Calculated properties

Pb2CdSe2Te (space group P-3m1) by WC → calculated E_g 0.4 eV
tetragonal PdIn2F5 (space group P4/mmm), +1% equibiaxial strain in (001) by PET-OMat-S (machine-learned potential) → elastic strain energy 0.410 meV/atom, average in-plane stress (tensile positive) 0.323 GPa
TiSiC2 (space group R3m), +1% biaxial strain in the (0001) plane by HSE06 → calculated smallest valence-to-conduction band gap at the same k-point 1.949 eV, elastic strain energy 3.082 meV/atom, average in-plane stress (tensile positive) 4.189 GPa
monoclinic Sr3Ta2O8 (space group C2/c) by r²SCAN → ΔE(VB1–VB2) 0.02 eV
La3AgSiSe7 (space group P63), Mg on La's site, in the growth that favours it most by r2SCAN with HSE06 band edges (remark: further charges may be stable) → defect formation energy ΔH_D,q (q = +2, E_F = E_V) 1.98 eV, defect formation energy ΔH_D,q (q = +1, E_F = E_V) 1.70 eV, defect formation energy ΔH_D,q (q = -1, E_F = E_V) 2.02 eV
orthorhombic RaTa2O6 (space group Pbam) by r²SCAN → calculated lowest direct bandgap including spin-orbit interaction 3.86 eV
monoclinic RbFeRu2O8 (space group C2/m) by r2SCAN+U → distance between the nearest ruthenium and oxygen atoms 1.72 Å, distance between the nearest iron and oxygen atoms 1.96 Å, distance between the nearest rubidium and oxygen atoms 2.96 Å
triclinic TiSn4O10 (space group P-1) by r2SCANh → volume per atom 12 Å³/atom
trigonal CaAl2Si2 (space group P-3m1) by r²SCAN → Δa/a_0 in percent at a ΔV/V_0 of 1% 0.28, axial strain ε_c (%) at a volume strain of 1% 0.44
BaNiSe3 (space group P63/mmc) by r²SCAN → volumetric mass density 5.838 g/cc, average nearest-neighbor distance 2.619 Å, lattice parameter along the a axis 6.831 Å, c-axis lattice parameter 6.095 Å, average Se-site bond length (2 nearest neighbors) 2.419 Å
α-MnS (space group Fm-3m) by B3LYP → calculated E_g 3.2 eV
tetragonal ordered Hg0.5Cd0.5Te (space group P-4m2), p-type transport by r2SCAN + spin-orbit coupling (remark: The undoped crystal's own electrons and holes change the coefficient by 10 μV/K or more up to 10¹⁸ per cm³ at 300 K, up to 10¹⁹ at 600 K and up to 10¹⁹ at 900 K, and the second set's often at heavier doping and lower temperature too. Those values, of which some even have their sign reversed, hang on the gap, and on giving electrons and holes the same relaxation time. r2SCAN usually makes a gap too narrow. HSE06 gives these bands a gap of 0.45 eV) → largest ratio of power factor to scattering time at 300 K 4.8 ×10¹⁰ W/(m K² s), largest ratio of power factor to scattering time at 600 K 14 ×10¹⁰ W/(m K² s), largest ratio of power factor to scattering time at 900 K 30 ×10¹⁰ W/(m K² s)
orthorhombic SnWO4 (space group Ama2) by r2SCANh, of the electrons alone, at long wavelengths → birefringence 0.449, index of refraction (n) 2.467
PbCu2F6 (space group C2/m) by r2SCAN shifted to the HSE06 gap → photon energy at which the direct absorption coefficient reaches 1 μm⁻¹ 4.41 eV, calculated absorption edge offset above E_g 0.04 eV, photon energy at which the direct absorption coefficient reaches 10 μm⁻¹ 4.45 eV, α_direct at λ = 589 nm 0.00 per μm, maximum theoretical PV efficiency for a 0.5-micrometer-thick absorber (direct absorption only) 0.0 %
tetragonal Ta5Cr4Fe (space group P4/mmm) by r²SCAN → B_0 210 GPa
tetragonal Ge3O4 (space group P42/mbc), H in an interstitial position, in the growth environment that most promotes this defect by r2SCAN with HSE06 band edges → midgap formation energy 1.48 eV